## Ag1 Ba3 S6 U1 [R-3c]
r²SCAN+rVV10 results
mean Bader charge on silver atoms: 0.46 e
mean Bader charge on barium atoms: 1.49 e
mean Bader charge on uranium atoms: 2.12 e
mean Bader charge on sulfur atoms: -1.18 e

## Ge2 N3 Na1 [Cmc2_1]
r²SCAN, quasi-harmonic to first order results
αV/3 at 300 K (r2SCAN): 5.5 ppm/K
mean linear CTE (300–1000 K, r2SCAN): 7.1 ppm/K
Grüneisen γ (300 K, r²SCAN): 1.02
(∂P/∂T)_V at 300 K (r2SCAN): 2.45 MPa/K

## Ge3 Pt4 Sb1 Sr2 [P-4m2]
r²SCAN results
n(Sb 5s) per atom summed over filled states: 1.6
occupied Sb 5s band centre relative to EF: -10.10 eV
n(Sb 5p) per atom summed over filled states: 3.5
occupied Sb 5p band centre relative to EF: -4.03 eV

## Ca2 Cu3 Ga1 [Cm]
PET-OMat-S (machine-learned potential) results
frequency of the lowest Γ-point optical mode (negative values denote imaginary frequencies): 95.80 cm^-1

## Ag1 La1 O1 Te1 [P4/nmm], Te_O center
r²SCAN with HSE06 band edges results
remark: further charges may be stable
emission bandwidth at 300 K for hole capture by a center of charge -2: 0.35 eV

## Fe2 Hf3 Sc2 [C2/m]
r²SCAN + spin-orbit coupling results
Sc orbital moment for magnetization along [0.48 0 1]: -0.003 μ_B
μ_orb of Sc (spins ∥ b): -0.004 μ_B

## Ac4 Rh3 [C2/m]
r²SCAN results
Fermi-level density of states g(EF) in the presence of SOC: 0.59 per eV per atom

## Bi1 Cu1 P2 Se6 [R-3]
r²SCAN+rVV10 results
n(Bi 6s) per atom summed over filled states: 2.0
DOS-weighted average of E − E_VBM over occupied Bi 6s states: -10.35 eV
n(Bi 6p) per atom summed over filled states: 2.3
n(Cu 3d) per atom summed over filled states: 9.8
DOS-weighted average of E − E_VBM over occupied Cu 3d states: -1.49 eV
n(P 3p) per atom summed over filled states: 3.0

## Rh2 Zn13 [P-1]
r²SCAN results
average volume of rhodium atoms by Bader partitioning: 17.6 Å³
average volume of zinc atoms by Bader partitioning: 13.6 Å³

## Ba1 Co1 La8 O26 Si6 [P1]
HSE results
theoretical minimum vertical gap between the valence and conduction bands: 5.13 eV

## Ag [Fm-3m], +0.75% biaxial strain in the (111) plane
PBEsol+D3(BJ) results
remark: doubtful: the k-mesh, or the interpolation on it, may be too coarse
strain energy: 1.222 meV atom⁻¹
mean in-plane stress (negative in compression): 1.809 GPa

## As8 Te9 [R-3m]
HSE06 + spin-orbit coupling results
Seebeck coefficient at zero doping and 300 K with 1/τ(E) ∝ DOS(E): -26 μV/K
Seebeck coefficient at zero doping and 600 K with 1/τ(E) ∝ DOS(E): -14 μV/K

## As1 Bi1 O4(001) slab [P2_1/c]
r²SCAN results
surface energy: 0.46 J m⁻²

## NiAlON [P4/nmm]
r²SCAN results
average volume of nickel atoms by Bader partitioning: 10.5 Å³
average volume of aluminum atoms by Bader partitioning: 3.8 Å³
average volume of oxygen atoms by Bader partitioning: 14.6 Å³
average volume of nitrogen atoms by Bader partitioning: 11.9 Å³

## Ba4 O6 Rh1(10-11) slab [R-3c], terminated by a half layer of Ba over O, from the bulk band edges
r²SCAN results
remark: The ionisation energy lies outside the usual range, so it may be wrong
surface ionisation energy: 1.70 eV

## Ga1 O6 Sb1 Sn1 [P-31c]
r²SCAN shifted to the HSE06 gap results
long-wavelength index of refraction: 1.96
optical permittivity ε_opt: 3.86
n(589 nm): 2.01
static electronic birefringence: 0.054
birefringence Δn at 589 nm: 0.046
reciprocal dispersive power: 27